Simulation summary

| Formula | Symmetry | Functional | Result |
|---|---|---|---|
| AsMn8P2Sb5 | Cm, monoclinic | DFT (PBEsol) | cell volume 496.1 Å³; number of formula units Z 2; volume per atom 15.50 Å³ |
| Ca3SrZn2 | P4/mmm, tetragonal | PET-OMAD-S (machine-learned potential) | cell volume 182.9 Å³; number of formula units Z 1; volume per atom 30.49 Å³ |
| IrNb | P2/m, monoclinic | DFT (PBEsol) | cell volume (6 atoms) 93.59 Å³ |
| PdNiAuIn | Pmmm | OFR2 | cell volume (Z = 1) 61.28 Å³; volume per atom 15.32 Å³ |